orthorhombic GaTe (No. 42) by optPBE-vdW → unit cell volume (16 atoms) 523.8 Å³, volume per atom 32.74 Å³
orthorhombic Si2CO6 (No. 21) by SevenNet-l3i5 (machine-learned potential) → unit cell volume (Z = 2) 212.9 Å³
monoclinic AgNa2I3 (No. 12) by r2SCAN meta-GGA → unit cell volume 383.7 Å³, number of atoms in the cell 12
AlRu (P4/mmm) by BEEF-vdW → unit cell volume (2 atoms) 27.25 Å³
Zn2Sn3O8 (P4332) by r2SCAN meta-GGA → unit cell volume (Z = 4) 647.9 Å³
tetragonal MoBa2O5 (No. 107) by r2SCAN meta-GGA → unit cell volume (16 atoms) 293.3 Å³
cubic Fe (No. 225) by DFT (PBE) (remark: doubtful) → unit cell volume 41.40 Å³, number of atoms in the cell 4
tetragonal Zn2Cd4Ca (No. 139) by DFT (PBEsol) → unit cell volume 281.3 Å³, number of atoms in the cell 14